DFT results

- Pb3Sn2S5 (space group C2/m): r2SCAN meta-GGA conventional cell volume 516.2 Å³, number of formula units Z 2, volume per atom 25.81 Å³
- Pd (space group Fm-3m): DFT (PBEsol) unit-cell volume 58.35 Å³, number of atoms in the cell 4